{"compound": "Cd3SnS3Te", "space_group": "Amm2", "method": "GGA-PBEsol", "cell volume (Z = 2) [Å³]": 360.2}
{"compound": "Ga₂GeSiO₇", "space_group": "Cm", "method": "SevenNet-0+D3(BJ) (machine-learned potential)", "cell volume V (22 atoms) [Å³]": 247.5}
{"compound": "thiospinel Co₃S₄", "method": "GGA-PBEsol", "unit cell volume (56 atoms) [Å³]": 765.8}
{"compound": "PbInTiBr₆", "space_group": "P1", "method": "r²SCAN+U+rVV10", "volume of the conventional unit cell [Å³]": 275.8, "number of formula units Z": 1, "volume per atom [Å³]": 30.64}
{"compound": "SnSiGe₂", "space_group": "P3m1", "method": "GGA-PBE", "cell volume [Å³]": 103.3, "number of formula units Z": 1}
{"compound": "OsOI2", "space_group": "Immm", "method": "vdW-DF3-opt2", "volume of the conventional unit cell (Z = 2) [Å³]": 194.1}
{"compound": "KAgTiF₆", "space_group": "P312", "method": "BLYP", "conventional cell volume [Å³]": 166.5, "number of formula units Z": 1}
{"compound": "RbNi₃O₆", "space_group": "P6₃/mcm", "method": "r²SCAN+rVV10", "unit cell volume (Z = 2) [Å³]": 268.8}
{"compound": "rock-salt NaBr", "space_group": "Fm-3m", "method": "PET-OMAD-S (machine-learned potential)", "conventional cell volume [Å³]": 208.9, "number of atoms in the cell": 8, "volume per atom [Å³]": 26.11}
{"compound": "PtSn₄", "space_group": "Ccce", "method": "PET-OMat-S (machine-learned potential)", "cell volume V (Z = 4) [Å³]": 496.7}
{"compound": "CaBi₂SeS₃", "space_group": "R3m", "method": "HSE06+D3", "unit cell volume (hexagonal axes) [Å³]": 522.1, "number of atoms in the cell": 21}
{"compound": "Ti₂Se₃", "space_group": "R-3c", "method": "r²SCAN", "unit cell volume (hexagonal axes) [Å³]": 622.1, "number of formula units Z": 6}
{"compound": "SbOF", "space_group": "C222", "method": "GGA-PBE", "cell volume (36 atoms) [Å³]": 527.4}
{"compound": "Na₃GdI₃Br₃", "space_group": "R3", "method": "r²SCAN+rVV10", "unit cell volume (hexagonal axes) [Å³]": 1034, "number of atoms in the cell": 30, "volume per atom [Å³]": 34.45}
{"compound": "LaRuB₄", "space_group": "Pbam", "method": "r²SCAN", "cell volume (Z = 4) [Å³]": 267.4}
{"compound": "Y₂ScGaAlN₅", "space_group": "Cm", "method": "GGA-PBEsol", "unit cell volume (Z = 2) [Å³]": 234.4}